{"formula": "Al2TeS", "sg": "Fmmm, #69", "xc": "r²SCAN", "volume of the unit cell [Å³]": 823.2, "number of formula units Z": 8}
{"formula": "CsCu2Br3", "sg": "Cmcm, #63", "xc": "r2SCAN+SOC", "volume of the unit cell [Å³]": 704.9, "number of atoms in the cell": 24}
{"formula": "Ga2Se2Te", "sg": "I41md", "xc": "LDA", "volume of the unit cell [Å³]": 548.0, "number of atoms in the cell": 20, "volume per atom [Å³]": 27.40}
{"formula": "Ga4P3As", "sg": "Pmm2, #25", "xc": "GFN1-xTB (tight binding)", "volume of the unit cell [Å³]": 182.7, "number of formula units Z": 1}
{"formula": "Ag2MgSiSe4", "sg": "I-4", "xc": "HSEsol", "volume of the unit cell [Å³]": 391.2, "number of formula units Z": 2}
{"formula": "Ca2AsP3N8", "sg": "P1", "xc": "r²SCAN", "volume of the unit cell [Å³]": 170.2, "number of atoms in the cell": 14}
{"formula": "PbCdSnTe3", "sg": "P3m1, #156", "xc": "PET-OMAD-S (machine-learned potential)", "volume of the unit cell (6 atoms) [Å³]": 181.8}
{"formula": "PbSi3C4", "sg": "P3m1", "xc": "GGA-PBEsol", "volume of the unit cell [Å³]": 96.88, "number of formula units Z": 1}
{"formula": "ilmenite NaBiO3", "sg": "R-3", "xc": "GGA-PBEsol", "volume of the unit cell (hexagonal axes, 30 atoms) [Å³]": 435.6}
{"formula": "YSbO3", "sg": "R3m", "xc": "MACE-MPA-0+D3(BJ) (machine-learned potential)", "remark": "doubtful: the cell's symmetry or starting geometry may have kept it from a lower structure", "volume of the unit cell (hexagonal axes, 15 atoms) [Å³]": 267.8}
{"formula": "hafnium monosulfide", "sg": "P63/mmc, #194", "xc": "r²SCAN", "volume of the unit cell [Å³]": 67.80, "number of formula units Z": 2}
{"formula": "CaB2ZrS3O3", "sg": "P1, #1", "xc": "HSE", "volume of the unit cell [Å³]": 154.3, "number of atoms in the cell": 10}
{"formula": "ordered ZnS0.6Te0.4", "sg": "Imm2, #44", "xc": "Stillinger-Weber (force field)", "volume of the unit cell (20 atoms) [Å³]": 466.9, "volume per atom [Å³]": 23.35}
{"formula": "GaAl6P7", "sg": "R3m, #160", "xc": "r²SCAN", "volume of the unit cell (hexagonal axes) [Å³]": 861.7, "number of atoms in the cell": 42}
{"formula": "tin(II) sulfide", "sg": "Pnma, #62", "xc": "GGA-PBEsol", "volume of the unit cell [Å³]": 187.8, "number of atoms in the cell": 8, "volume per atom [Å³]": 23.48}
{"formula": "La2Rh3Au4", "sg": "Fmmm, #69", "xc": "r²SCAN", "volume of the unit cell (Z = 4) [Å³]": 704.9}
{"formula": "CsYO2", "sg": "P63/mmc, #194", "xc": "r2SCAN+rVV10", "volume of the unit cell (8 atoms) [Å³]": 145.7}
{"formula": "Fe2Ni2Ir", "sg": "P21/m, #11", "xc": "r²SCAN", "volume of the unit cell (20 atoms) [Å³]": 244.0}
{"formula": "Ti2CuZn3", "sg": "Pmm2", "xc": "r²SCAN", "volume of the unit cell (Z = 1) [Å³]": 87.30}
{"formula": "zirconium germanate", "sg": "Cmmm, #65", "xc": "GGA-PBEsol", "volume of the unit cell [Å³]": 133.6, "number of atoms in the cell": 12}
{"formula": "calcium tetrafluoroborate", "sg": "I-4m2, #119", "xc": "r²SCAN", "volume of the unit cell [Å³]": 268.2, "number of atoms in the cell": 22}
{"formula": "ScPt5Si", "sg": "P4/mmm, #123", "xc": "GGA-PBEsol", "volume of the unit cell (7 atoms) [Å³]": 107.8}
{"formula": "Rh4As3Te5", "sg": "R3", "xc": "r²SCAN", "volume of the unit cell (hexagonal axes, 36 atoms) [Å³]": 744.5, "volume per atom [Å³]": 20.68}
{"formula": "LaPd5", "sg": "P6/mmm, #191", "xc": "r²SCAN", "volume of the unit cell [Å³]": 110.7, "number of atoms in the cell": 6, "volume per atom [Å³]": 18.45}